Computed values

According to PBEsol, rock-salt hafnium(III) nitride [Fm-3m] has a cell volume (Z = 4) of 90.55 Å³.
At the LDA level, B2 CoFe shows a cell volume (2 atoms) of 21.09 Å³.
At the r2SCAN+U level, tetragonal barium copper scandium oxide (Ba2CuScO4) [P4/mmm] shows a cell volume of 136.0 Å³, a number of formula units Z of 1 and a volume per atom of 17.00 Å³.
At the LDA level, monoclinic tin molybdenum selenide (SnMoSe4) [Cm] shows a cell volume of 259.6 Å³, a number of formula units Z of 2 and a volume per atom of 21.63 Å³.
At the r2SCAN level, pyrochlore terbium tin oxide shows a cell volume of 1130 Å³ and a number of atoms in the cell of 88.
According to PBEsol, rhombohedral Ga3InBP5 [R3m] has a cell volume (hexagonal axes, Z = 3) of 580.4 Å³.
According to PET-OMAD-S (machine-learned potential), tetragonal cobalt zirconium silicide (Co2ZrSi2) [I4/mmm] has a cell volume of 131.4 Å³ and a number of formula units Z of 2.
At the HSE06 level, monoclinic sodium cerium zirconium oxide (Na8CeZr3O12) [C2] shows a cell volume (48 atoms) of 618.7 Å³ and a volume per atom of 12.89 Å³.
According to SevenNet-0 (machine-learned potential), LaScCu2O4 [C2/m] has a cell volume (16 atoms) of 250.1 Å³.
At the r2SCAN level, hexagonal intermetallic InZr3Bi5 [P6/mmm] shows a cell volume of 289.3 Å³ and a number of formula units Z of 1.
According to r2SCAN, Ta3O7F [Cmmm] has a cell volume (22 atoms) of 267.5 Å³.
At the r2SCAN+D3(BJ) level, AlBP2 [Pmn21] shows a cell volume (Z = 2) of 124.4 Å³.
At the HSE06 level, tetragonal Be4PbSSe4 [I-4m2] shows a cell volume of 392.8 Å³ and a number of formula units Z of 2.
At the PBEsol level, KBiS2 [R-3m] shows a cell volume (hexagonal axes, 12 atoms) of 324.0 Å³ and a volume per atom of 27.00 Å³.
At the r2SCAN level, cubic perovskite MgAgF3 shows a cell volume (5 atoms) of 59.80 Å³.
At the PET-OMat-S+D3(BJ) (machine-learned potential) level, tetragonal AlAsO4 (aluminum orthoarsenate) [I-4] shows a cell volume (12 atoms) of 193.3 Å³ and a volume per atom of 16.11 Å³.
According to SevenNet-0 (machine-learned potential), cubic intermetallic VAu3 [Pm-3m] has a cell volume of 69.34 Å³ and a number of atoms in the cell of 4.
According to PBEsol, tetragonal hafnium titanium zirconium silicide (HfTiZr4Si4) [P4/m] has a cell volume of 176.4 Å³ and a number of formula units Z of 1.
According to MACE-MPA-0 (machine-learned potential), α-germanium(II) telluride [R3m] has a cell volume (hexagonal axes) of 171.5 Å³ and a number of atoms in the cell of 6.
At the MS-PBEl level, trigonal intermetallic TiRuAl3 [P3m1] shows a cell volume of 85.02 Å³ and a number of atoms in the cell of 5.
According to rev-vdW-DF2, trigonal GeSeTe [P3m1] has a cell volume of 74.86 Å³ and a number of formula units Z of 1.
According to PBE, rock-salt lead monotelluride [Fm-3m] has a cell volume (8 atoms) of 283.5 Å³.
At the PBEsol level, monoclinic Ga2In4As3Sb3 [C2] shows a cell volume (24 atoms) of 701.5 Å³ and a volume per atom of 29.23 Å³.
At the r2SCAN+U level, orthorhombic magnesium cobalt oxide (MgCo2O3) [Cmcm] shows a cell volume of 229.0 Å³ and a number of atoms in the cell of 24.
At the PBEsol level, Fe10CoNi [P-1] (remark: doubtful: it relaxed to a cell whose proportions differ from the given one's by over 8%) shows a cell volume (12 atoms) of 132.6 Å³.
At the r2SCAN level, La2Pt4Al3Si [P-4m2] shows a cell volume of 191.8 Å³ and a number of formula units Z of 1.
At the r2SCAN+U level, monoclinic CrNbO4 (chromium orthoniobate) [P2/c] shows a cell volume (Z = 2) of 128.2 Å³ and a volume per atom of 10.68 Å³.
According to PBEsol, MnSi2 [I4/mmm] has a cell volume (Z = 2) of 69.05 Å³.
At the SevenNet-l3i5 (machine-learned potential) level, orthorhombic intermetallic NbNi3 [Pmmn] shows a cell volume (Z = 2) of 99.37 Å³ and a volume per atom of 12.42 Å³.
At the PBE level, rhombohedral lead silicide (Pb3Si) [R3m] shows a cell volume (hexagonal axes) of 446.4 Å³ and a number of atoms in the cell of 12.
At the rev-vdW-DF2 level, monoclinic intermetallic TaNbPt2Pd8 [C2/m] shows a cell volume of 369.4 Å³ and a number of formula units Z of 2.
According to BEEF-vdW, tetragonal intermetallic CaAl2Ga4 [I4/mmm] has a cell volume of 275.1 Å³ and a number of formula units Z of 2.